r2SCAN meta-GGA predicts that SrAg8Al4 (I4/mmm) has an electric field gradient V$_{zz}$ at Sr of 0.80 ×10²¹ V/m², a strontium electric field gradient (EFG) asymmetry parameter of 0.00, a Sr quadrupolar coupling constant C$_{Q}$ (absolute value) of 5.91 MHz, a highest-frequency Sr NQR line of 0.985 MHz, an electric field gradient V$_{zz}$ at Al of -0.64 ×10²¹ V/m² and an aluminum electric field gradient (EFG) asymmetry parameter of 0.71.

r2SCAN+rVV10 predicts that C18H10Ca2CuO14 (P-1) has a C$_{24}$ of 18.6 GPa, a C$_{25}$ of -8.5 GPa, a C$_{26}$ of 4.7 GPa, a C$_{34}$ of 8.2 GPa, a C$_{35}$ of -8.8 GPa and a C$_{36}$ of -6.2 GPa.

r2SCAN meta-GGA predicts that Ni6CuB2 (Immm) has a N(E$_{F}$) of 0.49 per eV per atom.

r2SCAN+U+rVV10 predicts that Ba2MnI6 (P21/c) has an electric field gradient V$_{zz}$ at Ba of -3.54 ×10²¹ V/m², a barium electric field gradient (EFG) asymmetry parameter of 0.67, a Ba quadrupolar coupling constant C$_{Q}$ (absolute value) of 20.2 MHz, a highest-frequency Ba NQR line of 10.8 MHz, an electric field gradient V$_{zz}$ at Mn of -2.12 ×10²¹ V/m² and a manganese electric field gradient (EFG) asymmetry parameter of 0.95.

r2SCAN meta-GGA predicts that Pd5Au2Ga (I4/mmm) has a shear modulus of 37.0 GPa, an elastic modulus of 104 GPa, a negative ratio of transverse to axial strain of 0.40, a density of 13.4 g/cc, a bulk modulus under hydrostatic loading of 171 GPa and a Ranganathan–Ostoja-Starzewski anisotropy index of 2.9.

r2SCAN meta-GGA gives alpha-Dy$_{2}$S$_{3}$ (T/K = 300) an upper cut-off frequency enclosing 50% of the integrated spectral thermal conductivity κ(ω) of 50 cm-1 and an upper cut-off frequency enclosing 90% of the integrated spectral thermal conductivity κ(ω) of 116 cm-1.

HISS gives the (010) face of orthorhombic Fe$_{4}$Co$_{3}$PtNi$_{2}$ (Amm2, no. 38) (3.6 Å thick film) a D(E) averaged from about 0.2 eV below to about 0.2 eV above E$_{F}$ of 0.145 states/eV per atom, a spin polarization ratio near the Fermi energy of 43.57 % and a largest local magnetic moment (spin contribution) of 3.370 μB.

r2SCAN meta-GGA gives orthorhombic Ni$_{2}$Rh (Cmcm, no. 63) a C$_{44}$ of 142 GPa, a C$_{55}$ of 151 GPa and a C$_{66}$ of 139 GPa.

r2SCAN+rVV10 predicts that the P$\bar{3}$m1 SiTe$_{2}$ (10$\bar{1}$0)/F$\bar{4}$3m ZnTe (110) interface (remark: this method failed a lab check: work of separation) has an interface separation energy of 0.158 J/m^2.

r2SCAN with HSE06 band edges predicts that Ca on Na's site in Na2PtSe2 (Cmc21) (site 4a at 0 0.06 0, in the growth that favours it most) has an energy of formation for net charge +1 with the electron chemical potential at the VBM of -0.12 eV and an energy of formation for net charge -1 with the electron chemical potential at the VBM of 3.05 eV.

r2SCAN meta-GGA predicts that PbSc2S4 (Pnma) has a C$_{44}$ of 47.8 GPa, a C$_{55}$ of 33.5 GPa and a C$_{66}$ of 32.2 GPa.

GW (G0W0@r2SCAN) gives triclinic ZnGa$_{3}$ON$_{3}$ (P1, no. 1) a computed band gap E$_{g}$ of 2.9 eV.

rMGGAC gives cubic Ag$_{3}$SO$_{4}$F (P$\bar{4}$3m, no. 215) (external pressure of 8 GPa) a computed band gap E$_{g}$ of 1.3 eV.

r2SCAN+rVV10 predicts that hexagonal BaPtTe (P$\bar{6}$m2, no. 187) has a number of 5p electrons per barium atom in filled states of 6.0, a centre of gravity of the occupied Ba 5p states with respect to the Fermi energy of -14.14 eV, a number of 5d electrons per platinum atom in filled states of 9.3, a centre of gravity of the occupied Pt 5d states with respect to the Fermi energy of -3.17 eV, a number of 5s electrons per tellurium atom in filled states of 1.8 and a centre of gravity of the occupied Te 5s states with respect to the Fermi energy of -12.50 eV.

r2SCAN+U predicts that monoclinic Ba$_{2}$Tb$_{2}$Co$_{4}$O$_{11}$ (P2, no. 3) has an unscreened free-carrier plasma energy ħω_p of 1.89 eV, a lowest principal unscreened plasma frequency of 0.23 eV, a lowest plasmon energy ħω_pl of 21.95 eV, an α$_{s}$ (opaque sample) of 75 %, a T$_{vis}$ of a 10 nm film of 65 % and an energy width ΔE of the hyperbolic window of 0.49 eV.

HSE06 hybrid DFT gives niobium at the tungsten position in rhombohedral ScWN$_{3}$ (R3c, no. 161) a charge-state transition level (-/3+) referenced to the VBM of 1.05 eV and a charge-state transition level (-/3+) under the CBM of 1.39 eV.